DFT results

At the PBEsol+DMFT level, AlB2-type vanadium diboride shows a largest screened d-shell local moment in the paramagnetic phase of 0.157 Bohr magnetons and a highest instantaneous on-site magnetic moment of the d electrons of 1.761 Bohr magnetons.
At the PBEsol+DMFT level, VGaF3 in Pm-3m, No. 221 shows a largest screened d-shell local moment in the paramagnetic phase of 2.949 Bohr magnetons and a highest instantaneous on-site magnetic moment of the d electrons of 2.990 Bohr magnetons.
According to PBEsol+DMFT, VFeCoGa in P4222, No. 93 has a largest screened d-shell local moment in the paramagnetic phase of 0.520 Bohr magnetons, a highest instantaneous on-site magnetic moment of the d electrons of 1.806 Bohr magnetons and a quasiparticle mass renormalisation of 1.806.
At the PBEsol+DMFT level, PtCuF4 in Immm, No. 71 (uniaxial [100] strain of +3%, laterally clamped) shows a largest screened d-shell local moment in the paramagnetic phase of 0.965 Bohr magnetons and a highest instantaneous on-site magnetic moment of the d electrons of 0.994 Bohr magnetons.
According to PBEsol+DMFT, A15 Mo3Al in Pm-3n has a largest screened d-shell local moment in the paramagnetic phase of 0.000 Bohr magnetons, a highest instantaneous on-site magnetic moment of the d electrons of 1.755 Bohr magnetons and a quasiparticle mass renormalisation of 1.103.
At the PBEsol+DMFT level, H4Pb2CuO4Br2 in P4mm shows a largest screened d-shell local moment in the paramagnetic phase of 0.867 Bohr magnetons and a highest instantaneous on-site magnetic moment of the d electrons of 0.941 Bohr magnetons.
According to PBEsol+DMFT, V3Si5C8 in P3m1 (on the lattice of Ta3Si5C8) has a largest screened d-shell local moment in the paramagnetic phase of 0.455 Bohr magnetons, a highest instantaneous on-site magnetic moment of the d electrons of 1.755 Bohr magnetons and a quasiparticle mass renormalisation of 1.311.
At the PBEsol+DMFT level, PdSn in P63/mmc, No. 194 shows a largest screened d-shell local moment in the paramagnetic phase of 0.027 Bohr magnetons, a highest instantaneous on-site magnetic moment of the d electrons of 0.710 Bohr magnetons and a quasiparticle mass renormalisation of 1.015.
At the PBEsol+DMFT level, a neutral Rb vacancy in RbCuCl3 in I4/mmm (40-atom cell) shows a largest screened d-shell local moment in the paramagnetic phase of 0.105 Bohr magnetons and a highest instantaneous on-site magnetic moment of the d electrons of 0.870 Bohr magnetons.
At the PBEsol+DMFT level, Co substituting for Ge in D019 Fe3Ge in P63/mmc (1 in 6) shows a largest screened d-shell local moment in the paramagnetic phase of 1.305 Bohr magnetons and a highest instantaneous on-site magnetic moment of the d electrons of 2.100 Bohr magnetons.
According to PBEsol+DMFT, Cs2NaCoC6N6 in Fm-3m has a largest screened d-shell local moment in the paramagnetic phase of 0.000 Bohr magnetons and a highest instantaneous on-site magnetic moment of the d electrons of 1.253 Bohr magnetons.
According to PBEsol+DMFT, infinite-layer LaNiO2 has a largest screened d-shell local moment in the paramagnetic phase of 0.807 Bohr magnetons and a highest instantaneous on-site magnetic moment of the d electrons of 1.083 Bohr magnetons.